## Al₂AmSi₂O₈ (P3̄c1, #165)
r²SCAN results
other spins edge below the valence band top: 4.64 eV
other spins edge above the conduction band bottom: 0.26 eV

## Ti4ZnInO2 (P-6m2), +1.2% biaxial strain in the (10-10) plane
HISS results
calculated band gap: 0.00 eV